r2SCAN+rVV10 predicts that monoclinic TaS3 (space group P21/m, monoclinic) has an ω_p of 2.08 eV, an rms Fermi velocity ⟨v_F²⟩^(1/2) of 5.63 ×10⁵ m/s, an interconnect figure of merit ρλ of 64.0 ×10⁻¹⁶ Ω m², a ħω_p,min of 0.23 eV, a largest principal value of ω_p of 3.55 eV and a ρ_0λ along the best axis of 22.0 ×10⁻¹⁶ Ω m².
r2SCAN meta-GGA predicts that Ba2Ru2Ga5 (space group P4/mmm) has an ω_p of 3.29 eV, an rms Fermi velocity ⟨v_F²⟩^(1/2) of 6.88 ×10⁵ m/s, an interconnect figure of merit ρλ of 33.5 ×10⁻¹⁶ Ω m², a ħω_p,min of 1.92 eV, a largest principal value of ω_p of 3.79 eV and a ρ_0λ along the best axis of 26.0 ×10⁻¹⁶ Ω m².
r2SCAN+rVV10 predicts that hexagonal LaPtBi (space group P63mc, hexagonal) has an ω_p of 0.87 eV, an rms Fermi velocity ⟨v_F²⟩^(1/2) of 2.58 ×10⁵ m/s, an interconnect figure of merit ρλ of 218 ×10⁻¹⁶ Ω m², a ħω_p,min of 0.58 eV, a largest principal value of ω_p of 0.98 eV and a ρ_0λ along the best axis of 182 ×10⁻¹⁶ Ω m².
r2SCAN meta-GGA predicts that monoclinic Sc2FeSn2 (space group C2/m, monoclinic) has an ω_p of 1.92 eV, an rms Fermi velocity ⟨v_F²⟩^(1/2) of 2.50 ×10⁵ m/s, an interconnect figure of merit ρλ of 37.1 ×10⁻¹⁶ Ω m², a ħω_p,min of 0.84 eV, a largest principal value of ω_p of 2.54 eV and a ρ_0λ along the best axis of 22.5 ×10⁻¹⁶ Ω m².
r2SCAN meta-GGA gives monoclinic Sc6PtAs2S3 (space group C2/m, monoclinic) an ω_p of 2.74 eV, an rms Fermi velocity ⟨v_F²⟩^(1/2) of 3.25 ×10⁵ m/s, an interconnect figure of merit ρλ of 23.4 ×10⁻¹⁶ Ω m², a ħω_p,min of 1.99 eV, a largest principal value of ω_p of 3.33 eV and a ρ_0λ along the best axis of 16.9 ×10⁻¹⁶ Ω m².
r2SCAN meta-GGA predicts that orthorhombic Hf3MnB7 (space group Cmcm, orthorhombic) has an ω_p of 3.17 eV, an rms Fermi velocity ⟨v_F²⟩^(1/2) of 4.37 ×10⁵ m/s, an interconnect figure of merit ρλ of 22.7 ×10⁻¹⁶ Ω m², a ħω_p,min of 2.86 eV, a largest principal value of ω_p of 3.52 eV and a ρ_0λ along the best axis of 19.2 ×10⁻¹⁶ Ω m².
r2SCAN meta-GGA gives NiRu4Ir (space group Amm2) an ω_p of 5.45 eV, an rms Fermi velocity ⟨v_F²⟩^(1/2) of 4.36 ×10⁵ m/s, an interconnect figure of merit ρλ of 7.74 ×10⁻¹⁶ Ω m², a ħω_p,min of 3.68 eV, a largest principal value of ω_p of 6.40 eV and a ρ_0λ along the best axis of 6.05 ×10⁻¹⁶ Ω m².
r2SCAN+rVV10 gives monoclinic Sc4CBr4Cl (space group C2/m, monoclinic) an ω_p of 1.86 eV, an rms Fermi velocity ⟨v_F²⟩^(1/2) of 2.54 ×10⁵ m/s, an interconnect figure of merit ρλ of 41.9 ×10⁻¹⁶ Ω m², a ħω_p,min of 0.52 eV, a largest principal value of ω_p of 3.03 eV and a ρ_0λ along the best axis of 17.7 ×10⁻¹⁶ Ω m².
r2SCAN meta-GGA predicts that TiNb5 (space group C2/m) has an ω_p of 5.26 eV, an rms Fermi velocity ⟨v_F²⟩^(1/2) of 3.43 ×10⁵ m/s, an interconnect figure of merit ρλ of 6.73 ×10⁻¹⁶ Ω m², a ħω_p,min of 4.81 eV, a largest principal value of ω_p of 5.73 eV and a ρ_0λ along the best axis of 5.86 ×10⁻¹⁶ Ω m².
r2SCAN meta-GGA predicts that NiPt2Ge3 (space group C2/m) has an ω_p of 6.00 eV, an rms Fermi velocity ⟨v_F²⟩^(1/2) of 7.69 ×10⁵ m/s, an interconnect figure of merit ρλ of 10.9 ×10⁻¹⁶ Ω m², a ħω_p,min of 4.71 eV, a largest principal value of ω_p of 7.11 eV and a ρ_0λ along the best axis of 7.72 ×10⁻¹⁶ Ω m².
r2SCAN meta-GGA gives cubic AgZn7 (space group Fm-3m, cubic) an ω_p of 9.20 eV, an rms Fermi velocity ⟨v_F²⟩^(1/2) of 13.0 ×10⁵ m/s and an interconnect figure of merit ρλ of 8.01 ×10⁻¹⁶ Ω m².
r2SCAN meta-GGA predicts that hexagonal ScNi2Si (space group P63/mmc, hexagonal) has an ω_p of 4.60 eV, an rms Fermi velocity ⟨v_F²⟩^(1/2) of 4.65 ×10⁵ m/s, an interconnect figure of merit ρλ of 11.9 ×10⁻¹⁶ Ω m², a ħω_p,min of 2.95 eV, a largest principal value of ω_p of 5.23 eV and a ρ_0λ along the best axis of 9.71 ×10⁻¹⁶ Ω m².
r2SCAN meta-GGA predicts that Sc3Zn2Al4 (space group C2/m) has an ω_p of 4.17 eV, an rms Fermi velocity ⟨v_F²⟩^(1/2) of 5.13 ×10⁵ m/s, an interconnect figure of merit ρλ of 15.6 ×10⁻¹⁶ Ω m², a ħω_p,min of 3.88 eV, a largest principal value of ω_p of 4.65 eV and a ρ_0λ along the best axis of 13.1 ×10⁻¹⁶ Ω m².
r2SCAN meta-GGA gives Zr2O (space group P312) an ω_p of 2.11 eV, an rms Fermi velocity ⟨v_F²⟩^(1/2) of 2.54 ×10⁵ m/s, an interconnect figure of merit ρλ of 32.8 ×10⁻¹⁶ Ω m², a ħω_p,min of 1.36 eV, a largest principal value of ω_p of 3.10 eV and a ρ_0λ along the best axis of 16.8 ×10⁻¹⁶ Ω m².
r2SCAN meta-GGA gives monoclinic Ca3Pd4Zn2 (space group C2/m, monoclinic) an ω_p of 4.64 eV, an rms Fermi velocity ⟨v_F²⟩^(1/2) of 6.71 ×10⁵ m/s, an interconnect figure of merit ρλ of 16.5 ×10⁻¹⁶ Ω m², a ħω_p,min of 3.82 eV, a largest principal value of ω_p of 5.60 eV and a ρ_0λ along the best axis of 12.2 ×10⁻¹⁶ Ω m².
r2SCAN meta-GGA gives hexagonal RhZn2Ge (space group P63/mmc, hexagonal) an ω_p of 5.68 eV, an rms Fermi velocity ⟨v_F²⟩^(1/2) of 10.1 ×10⁵ m/s, an interconnect figure of merit ρλ of 15.9 ×10⁻¹⁶ Ω m², a ħω_p,min of 2.63 eV, a largest principal value of ω_p of 6.70 eV and a ρ_0λ along the best axis of 11.5 ×10⁻¹⁶ Ω m².
r2SCAN meta-GGA gives Ba6PdPt2Au (space group R3) an ω_p of 2.08 eV, an rms Fermi velocity ⟨v_F²⟩^(1/2) of 3.12 ×10⁵ m/s, an interconnect figure of merit ρλ of 39.7 ×10⁻¹⁶ Ω m², a ħω_p,min of 1.98 eV, a largest principal value of ω_p of 2.28 eV and a ρ_0λ along the best axis of 36.2 ×10⁻¹⁶ Ω m².
r2SCAN meta-GGA gives hexagonal La2CuAl3 (space group P63/mmc, hexagonal) an ω_p of 3.18 eV, an rms Fermi velocity ⟨v_F²⟩^(1/2) of 4.11 ×10⁵ m/s, an interconnect figure of merit ρλ of 21.7 ×10⁻¹⁶ Ω m², a ħω_p,min of 2.84 eV, a largest principal value of ω_p of 3.76 eV and a ρ_0λ along the best axis of 15.6 ×10⁻¹⁶ Ω m².
r2SCAN meta-GGA gives tetragonal Y4Rh3In (space group P4/mmm, tetragonal) an ω_p of 5.17 eV, an rms Fermi velocity ⟨v_F²⟩^(1/2) of 6.30 ×10⁵ m/s, an interconnect figure of merit ρλ of 12.0 ×10⁻¹⁶ Ω m², a ħω_p,min of 5.06 eV, a largest principal value of ω_p of 5.23 eV and a ρ_0λ along the best axis of 11.8 ×10⁻¹⁶ Ω m².
r2SCAN+rVV10 predicts that Ba2CuSnS5 (space group Cmc21) has an ω_p of 1.13 eV, an rms Fermi velocity ⟨v_F²⟩^(1/2) of 2.03 ×10⁵ m/s, an interconnect figure of merit ρλ of 80.0 ×10⁻¹⁶ Ω m², a ħω_p,min of 0.52 eV, a largest principal value of ω_p of 1.82 eV and a ρ_0λ along the best axis of 32.9 ×10⁻¹⁶ Ω m².
r2SCAN meta-GGA predicts that tetragonal CrAgAl2 (space group P4/mmm, tetragonal) has an ω_p of 4.07 eV, an rms Fermi velocity ⟨v_F²⟩^(1/2) of 6.31 ×10⁵ m/s, an interconnect figure of merit ρλ of 19.3 ×10⁻¹⁶ Ω m², a ħω_p,min of 4.02 eV, a largest principal value of ω_p of 4.09 eV and a ρ_0λ along the best axis of 19.1 ×10⁻¹⁶ Ω m².
r2SCAN meta-GGA predicts that Ba3SrPt3 (space group R-3) has an ω_p of 1.78 eV, an rms Fermi velocity ⟨v_F²⟩^(1/2) of 3.10 ×10⁵ m/s, an interconnect figure of merit ρλ of 51.1 ×10⁻¹⁶ Ω m², a ħω_p,min of 1.44 eV, a largest principal value of ω_p of 1.93 eV and a ρ_0λ along the best axis of 44.5 ×10⁻¹⁶ Ω m².
r2SCAN meta-GGA gives ThCr2Si2-type KNi2Se2 an ω_p of 2.50 eV, an rms Fermi velocity ⟨v_F²⟩^(1/2) of 2.96 ×10⁵ m/s, an interconnect figure of merit ρλ of 24.7 ×10⁻¹⁶ Ω m², a ħω_p,min of 1.80 eV, a largest principal value of ω_p of 2.79 eV and a ρ_0λ along the best axis of 20.5 ×10⁻¹⁶ Ω m².
r2SCAN meta-GGA predicts that monoclinic Ca3HfZr2As6 (space group C2/m, monoclinic) has an ω_p of 2.08 eV, an rms Fermi velocity ⟨v_F²⟩^(1/2) of 5.81 ×10⁵ m/s, an interconnect figure of merit ρλ of 67.4 ×10⁻¹⁶ Ω m², a ħω_p,min of 1.80 eV, a largest principal value of ω_p of 2.21 eV and a ρ_0λ along the best axis of 60.7 ×10⁻¹⁶ Ω m².